First-principles data

Q: What does r²SCAN+rVV10 give for neutral V_Se (site 3 of 3) in monoclinic Zn₄SSe₃ [Cm, #8] (32-atom cell, chemical potentials of the pure elements)?
A: The ΔEf is 3.87 eV.

Task: estimate the r²SCAN+rVV10 result for neutral V_Zn in β1-PdZn (in the zinc-rich limit).
Answer: ΔEf 1.70 eV

Task: estimate the GGA-PBEsol result for neutral V_Sr (8-fold site) in orthorhombic Sr-Ga-Sn compound Sr₅Ga₂Sn [Fmmm, #69] (32-atom cell, chemical potentials of the pure elements).
Answer: ΔEf 1.68 eV

Task: estimate the HSE06 result for neutral Vac_Ir (site 6 of 8) in monoclinic TaVIr₂Ge₂ (tantalum vanadium iridium germanide) [Pm, #6] (48-atom cell, chemical potentials of the pure elements).
Answer: ΔEf 3.93 eV

Task: estimate the r²SCAN+SOC result for neutral V_C (site 1 of 3) in monoclinic Zr₈C₄O₃ [C2/m, #12] (30-atom cell, chemical potentials of the pure elements) (remark: doubtful: it includes the strain energy of another functional's geometry).
Answer: ΔEf 3.35 eV

Task: estimate the r²SCAN result for neutral V_O in tetragonal Ba₃GeO₅ [I4/mcm, #140] (Wyckoff position 16l (0.13, 0.63, 0.34), in the O-rich limit).
Answer: ΔEf 4.19 eV

Task: estimate the r²SCAN result for neutral V_Ta in titanite-type CaAlTaO₅ (in the tantalum-rich limit).
Answer: ΔEf 17.09 eV

Q: What does PET-OMat-S (machine-learned potential) give for a neutral C vacancy (next to 2 Nb and 4 Ta) in Ta5Nb2MoC8 [C2/m] (32-atom cell, from the pure elements)?
A: The ΔEf is 0.30 eV.